Simulation summary

Q: What does GW (G0W0@r²SCAN) give for monoclinic Ag2SnF8 (C2/m, #12)?
A: The computed direct gap E_g^dir is 2.93 eV, the quasi-particle pole strength at the valence band top is 0.67 and the quasiparticle weight at the conduction band minimum is 0.66.

As measured, Fe2TiO4 (Fd-3m) has a band gap of 2.2 eV.
Task: estimate the HSE06 result for monoclinic ferrous orthotitanate (C2/c, #15).
Answer: computed direct gap E_g^dir 1.97 eV

Q: What does r²SCAN+U give for monoclinic BaCo(PO4)2 (C2/m, #12)?
A: The computed direct gap E_g^dir is 1.01 eV.

Q: What does HSE06 give for triclinic C11H12N2O4S (P-1, #2)?
A: The computed direct gap E_g^dir is 3.90 eV and the computed band gap including spin-orbit coupling is 3.84 eV.

Task: estimate the HSE06 result for monoclinic Tl2BaNb2O7 (C2/m, #12).
Answer: computed direct gap E_g^dir 3.45 eV, computed band gap including spin-orbit coupling 2.59 eV and computed minimum direct band gap with spin-orbit coupling 3.43 eV

Q: What does HSE06 give for AgHg(CO3)2 (C2/c)?
A: The computed direct gap E_g^dir is 1.35 eV and the computed band gap including spin-orbit coupling is 1.31 eV.

Task: estimate the HSE06 result for rhombohedral Sr2Hf7O16 (R-3, #148).
Answer: computed direct gap E_g^dir 6.34 eV and computed band gap including spin-orbit coupling 6.14 eV

Task: estimate the vdW-DF3-opt2 result for NASICON-type RbTi2(PO4)3.
Answer: computed direct gap E_g^dir 2.81 eV

Task: estimate the HSE06 result for Sr2SeS (R-3m).
Answer: computed direct gap E_g^dir 3.76 eV

Q: What does HSE06 give for Ba2EuPuO6 (P21/c)?
A: The computed direct gap E_g^dir is 3.12 eV.

Task: estimate the B3LYP result for orthorhombic Cu2SiSe2S (Cmc21, #36).
Answer: computed direct gap E_g^dir 2.22 eV, computed band gap including spin-orbit coupling 1.96 eV, density ρ 4.56 g/cm^3 and formation energy ΔE_cp relative to the most competing phases 26 meV atom⁻¹

Q: What does HSE06 give for rhombohedral CsTl2VCl6 (R-3, #148)?
A: The computed direct gap E_g^dir is 2.93 eV and the computed band gap including spin-orbit coupling is 2.84 eV.

Q: What does HSE06 give for trigonal TlGeRuO6 (P312, #149)?
A: The computed direct gap E_g^dir is 2.14 eV.

Task: estimate the HSE06 result for Na2Mg6(CO3)7 (P321).
Answer: computed direct gap E_g^dir 7.16 eV, density ρ 2.92 g/cm^3 and formation energy ΔE_cp relative to the most competing phases 13 meV atom⁻¹

Task: estimate the HSE06 result for monoclinic Ag2BeSiS4 (Pc, #7).
Answer: computed direct gap E_g^dir 3.61 eV and computed band gap including spin-orbit coupling 3.58 eV

Q: What does HSE06 give for monoclinic Tl2HfI4Cl2 (C2/m, #12)?
A: The computed direct gap E_g^dir is 2.92 eV, the computed band gap including spin-orbit coupling is 2.83 eV and the computed minimum direct band gap with spin-orbit coupling is 2.83 eV.